First-principles data

Calculations on theta-CFe3 with r2SCAN (remark: elastically unstable) yield an elastic constant (C44) of -8.4 GPa, an elastic constant (C55) of 123 GPa and an elastic constant (C66) of 120 GPa.
With r2SCAN, we obtain for HfCuSi (I4/mmm) an elastic constant (C11) of 273 GPa, an elastic constant (C12) of 121 GPa, an elastic constant (C13) of 85.2 GPa, an elastic constant (C33) of 316 GPa, an elastic constant (C44) of 94.0 GPa and an elastic constant (C66) of 147 GPa.
Calculations on Ga3Ni4Si (R3) with r2SCAN yield an elastic constant (C15) of -8.7 GPa.
Calculations on low-temperature Ge3Ru2 with r2SCAN yield an elastic constant (C11) of 294 GPa, an elastic constant (C12) of 120 GPa, an elastic constant (C13) of 123 GPa, an elastic constant (C22) of 329 GPa, an elastic constant (C23) of 121 GPa and an elastic constant (C33) of 315 GPa.
Calculations on Al4Cu2Y3 (C2/m) with r2SCAN yield an elastic constant (C11) of 162 GPa, an elastic constant (C12) of 51.7 GPa, an elastic constant (C13) of 31.2 GPa, an elastic constant (C22) of 169 GPa, an elastic constant (C23) of 49.4 GPa and an elastic constant (C33) of 143 GPa.
With r2SCAN+rVV10, we obtain for MnTi5Te10 (P-1) an elastic constant (C45) of -1.1 GPa, an elastic constant (C46) of -3.1 GPa and an elastic constant (C56) of 2.5 GPa.
Calculations on BeKO4P (Pna2_1) with r2SCAN yield an elastic constant (C44) of 53.6 GPa, an elastic constant (C55) of 30.4 GPa and an elastic constant (C66) of 49.9 GPa.
Calculations on La2O8Ti2Zn (P-4m2) with r2SCAN yield an elastic constant (C11) of 271 GPa, an elastic constant (C12) of 96.7 GPa, an elastic constant (C13) of 125 GPa, an elastic constant (C33) of 159 GPa, an elastic constant (C44) of 57.4 GPa and an elastic constant (C66) of 82.4 GPa.
Calculations on AuLu2 (Pnma) with r2SCAN yield an elastic constant (C44) of 43.7 GPa, an elastic constant (C55) of 20.2 GPa and an elastic constant (C66) of 44.4 GPa.
With r2SCAN+rVV10, we obtain for C14H20O6 (P-1) an elastic constant (C11) of 19.3 GPa, an elastic constant (C12) of 9.5 GPa, an elastic constant (C13) of 9.0 GPa, an elastic constant (C22) of 24.0 GPa, an elastic constant (C23) of 4.7 GPa and an elastic constant (C33) of 16.2 GPa.
Calculations on CaSn(AsO4)2 (C2/m) with r2SCAN yield an elastic constant (C44) of 59.7 GPa, an elastic constant (C55) of 49.3 GPa, an elastic constant (C66) of 32.8 GPa, an elastic constant (C15) of -24.3 GPa, an elastic constant (C25) of -14.7 GPa and an elastic constant (C35) of -11.2 GPa.
With r2SCAN, we obtain for Ga3In2P3S3 (Pmm2) an elastic constant (C11) of 121 GPa, an elastic constant (C12) of 13.6 GPa, an elastic constant (C13) of 36.7 GPa, an elastic constant (C22) of 94.5 GPa, an elastic constant (C23) of 33.7 GPa and an elastic constant (C33) of 78.7 GPa.
With r2SCAN+rVV10, we obtain for C6H8CdCl2N2 (P21/m) an elastic constant (C46) of 0.3 GPa.
With r2SCAN+rVV10, we obtain for PtC10N2H8Cl4 (P-1) an elastic constant (C11) of 23.4 GPa, an elastic constant (C12) of 13.2 GPa, an elastic constant (C13) of 10.8 GPa, an elastic constant (C22) of 24.8 GPa, an elastic constant (C23) of 9.4 GPa and an elastic constant (C33) of 19.5 GPa.
With r2SCAN, we obtain for TiRh8 (I4/mmm) an elastic constant (C11) of 475 GPa, an elastic constant (C12) of 115 GPa, an elastic constant (C13) of 205 GPa, an elastic constant (C33) of 388 GPa, an elastic constant (C44) of 182 GPa and an elastic constant (C66) of 107 GPa.
With r2SCAN+rVV10, we obtain for Ba2GeNSn (P2_1/m) an elastic constant (C44) of 30.4 GPa, an elastic constant (C55) of 18.8 GPa, an elastic constant (C66) of 19.4 GPa, an elastic constant (C15) of 2.3 GPa, an elastic constant (C25) of -1.0 GPa and an elastic constant (C35) of -0.4 GPa.